Computed values

Within r²SCAN, CaSnS₂ in P4/nmm is found to have a conventional cell volume (8 atoms) of 192.6 Å³. As₂Te in P4/nmm was studied in DFT-LDA, where its unit cell volume equals 145.8 Å³, its number of atoms in the cell equals 6 and its volume per atom equals 24.31 Å³. MgGa₂TiO₆ in Imma was studied in r²SCAN, where its unit cell volume (Z = 8) equals 848.0 Å³. Rb₂Sr₄PbBi₂ in P3̄m1 was studied in r²SCAN, where its cell volume V (9 atoms) equals 421.4 Å³ and its volume per atom equals 46.82 Å³. Within r²SCAN+rVV10, TiSn₂S₆ in P3̄1m is found to have a volume of the unit cell of 199.1 Å³ and a number of formula units Z of 1. Within r²SCAN+D3(BJ), C₁₆F₈I₂ in P2₁/c is found to have a volume of the unit cell (52 atoms) of 779.1 Å³. Hf2Ta2NbC5 in I4/mmm was studied in r²SCAN+D3(BJ)-ATM, where its unit cell volume (Z = 2) equals 231.2 Å³. Within LDA+U, MgCu₂SnSe₃Te in Cm is found to have a unit-cell volume (16 atoms) of 387.8 Å³. Zr₂PdAg₃Al₂ in P3m1 was studied in HSEsol, where its conventional cell volume equals 141.7 Å³ and its number of atoms in the cell equals 8. Within DFT-LDA, UPd2Pb2 in I4/mmm is found to have a conventional cell volume of 221.6 Å³ and a number of formula units Z of 2. Within r²SCAN, NdTbGaAlO₆ in P1̄ is found to have a volume of the unit cell of 217.8 Å³ and a number of formula units Z of 2. Within r²SCAN+rVV10, ferroelectric lithium tantalate is found to have a cell volume V (hexagonal axes) of 312.0 Å³ and a number of formula units Z of 6. Within r²SCAN+rVV10, LiNiN in P2₁/c is found to have a cell volume (Z = 4) of 112.0 Å³ and a volume per atom of 9.330 Å³. Within HSE, V₂Zn₂C in R3̄m is found to have a unit cell volume (hexagonal axes) of 187.1 Å³ and a number of formula units Z of 3. Dy₂Eu₃Rh₃ in P6₃/mcm was studied in PBE+U, where its unit cell volume (Z = 2) equals 409.6 Å³. Within r²SCAN, MgCu2-type ScAl₂ is found to have a unit-cell volume of 431.5 Å³ and a number of formula units Z of 8.